Task: estimate the HISS result for NaPd2 (Fd-3m, no. 227).
Answer: unit-cell volume 432.9 Å³, number of atoms in the cell 24 and volume per atom 18.04 Å³

Q: What does SevenNet-l3i5 (machine-learned potential) give for Ti4S3O3 (C2, no. 5)?
A: The unit-cell volume (Z = 2) is 287.2 Å³.

Q: What does r2SCAN meta-GGA give for NaGaSi2O6 (Pbcn, no. 60)?
A: The unit-cell volume is 417.6 Å³ and the number of formula units Z is 4.

Q: What does r2SCAN meta-GGA give for MgTi5O11 (Cmc21)?
A: The unit-cell volume is 1602 Å³, the number of atoms in the cell is 136 and the volume per atom is 11.78 Å³.

Q: What does r2SCAN meta-GGA give for IrSn2Pb2 (Pnc2, no. 30)?
A: The unit-cell volume (Z = 2) is 251.8 Å³ and the volume per atom is 25.18 Å³.

Q: What does WC give for HfAu2 (I4/mmm, no. 139)?
A: The unit-cell volume (6 atoms) is 108.1 Å³.

Q: What does DFT-LDA give for PtCu3Ga8 (P4/mmm, no. 123)?
A: The unit-cell volume is 179.3 Å³ and the number of atoms in the cell is 12.

Task: estimate the Stillinger-Weber (force field) result for Hg5Se3Te2 (R3m).
Answer: unit-cell volume (hexagonal axes) 908.5 Å³ and number of formula units Z 3

Task: estimate the r2SCAN meta-GGA result for silica (SiO2) (I4/mmm, no. 139).
Answer: unit-cell volume (24 atoms) 418.3 Å³ and volume per atom 17.43 Å³

Q: What does r2SCAN meta-GGA give for FePt2N (P4/nmm)?
A: The unit-cell volume (Z = 2) is 100.4 Å³.

Q: What does r2SCAN meta-GGA give for Mn2Fe3Ga3 (Pmmm, no. 47)?
A: The unit-cell volume (Z = 1) is 103.5 Å³.

Task: estimate the r2SCAN meta-GGA result for RuPb2 (P4/mmm).
Answer: unit-cell volume (Z = 1) 72.53 Å³ and volume per atom 24.18 Å³

Q: What does r2SCAN meta-GGA give for Re3Ni (P63/mmc, no. 194)?
A: The unit-cell volume (8 atoms) is 108.6 Å³.

Task: estimate the optB88-vdW result for NbPtSe2Te2 (P2/m, no. 10).
Answer: unit-cell volume 161.3 Å³ and number of formula units Z 1

Task: estimate the PET-OMAD-S (machine-learned potential) result for alpha-cadmium sulphate (Pmn21, no. 31).
Answer: unit-cell volume (12 atoms) 147.9 Å³ and volume per atom 12.32 Å³

Task: estimate the DFT (PBEsol) result for Ga2Al5As4Sb3 (R3m, no. 160).
Answer: unit-cell volume (hexagonal axes) 1066 Å³ and number of atoms in the cell 42

Task: estimate the r2SCAN meta-GGA result for Ta7Tl2C6 (P-3m1).
Answer: unit-cell volume (Z = 1) 200.4 Å³ and volume per atom 13.36 Å³

Q: What does vdW-DF give for Sr2HfRuO6 (I4/m, no. 87)?
A: The unit-cell volume is 272.1 Å³ and the number of atoms in the cell is 20.

Task: estimate the DFT (PBEsol) result for TiWCoPt (Pmmm, no. 47).
Answer: unit-cell volume 55.05 Å³ and number of formula units Z 1

Q: What does HSE06 hybrid DFT give for Li2Ta2SeO3 (P3m1)?
A: The unit-cell volume (Z = 1) is 91.87 Å³.

Q: What does PET-OMAD-S+D3(BJ) (machine-learned potential) give for ordered In0.5Ga0.5Se (P63mc, no. 186)?
A: The unit-cell volume (8 atoms) is 201.0 Å³.

Q: What does HISS give for Ag3PS2Te2 (C2, no. 5)?
A: The unit-cell volume is 410.1 Å³ and the number of formula units Z is 2.

Task: estimate the r2SCAN meta-GGA result for Mo2Co3Si Laves phase.
Answer: unit-cell volume 142.9 Å³ and number of formula units Z 2

Task: estimate the DFT-LDA result for body-centered cubic sulfur hexafluoride.
Answer: unit-cell volume 174.7 Å³ and number of atoms in the cell 14